Simulation summary

Formula  Space group  Theory  Result
Os4Pt5  I4/mmm  DFT-PBEsol  unit cell volume (18 atoms) 261.9 Å³; volume per atom 14.55 Å³
trigonal molybdenum niobium nitride (MoNb2N3)  P-3m1, no. 164  PET-OMAD-S (machine-learned potential)  unit cell volume 61.83 Å³; number of atoms in the cell 6
trigonal indium tin sulfide (InSnS3)  P-31m, no. 162  rVV10  unit cell volume 253.8 Å³; number of atoms in the cell 10; volume per atom 25.38 Å³
trigonal NbS3SeW  P3m1, no. 156  r²SCAN+rVV10  volume of the unit cell 116.9 Å³; number of formula units Z 1